Simulation summary

According to DFT-r2SCAN, the (11-26) Ti5Si surface (R32) has a γ_surf of 2.2 J m⁻².

According to DFT-r2SCAN, the (101) LuPt2Si2 surface (I4/mmm) has a γ_surf of 1.4 J m⁻².

According to GAM, the (001) AgSn2Bi surface (Cmcm) (4.3 Å thick film) (remark: doubtful: it includes the strain energy of another functional's geometry) has a γ_surf of 0.2 J m⁻².

At the DFT-r2SCAN level, the (110) MnFe2Co3 surface (P4/mmm) shows a γ_surf of 2.7 J m⁻².

According to DFT-r2SCAN, the (010) ordered In0.5Ga0.5S surface (C2/c) (11.9 Å thick film) has a γ_surf of 0.3 J m⁻².

According to DFT-r2SCAN, the (11-1) Sr5Mn2N6 surface (C2/c) (Sr (out of SrN) termination above N (out of SrN) and Sr) has a γ_surf of 0.8 J m⁻².

At the DFT-PBEsol level, the (10-10) surface of Rh2Au3Zn4 (P-3m1) (14.8 Å film) shows a γ_surf of 1.7 J m⁻².

According to SevenNet-0 (machine-learned potential), the (311) surface of Au3Cu (Pm-3m) (3.6 Å film) has a γ_surf of 0.9 J m⁻².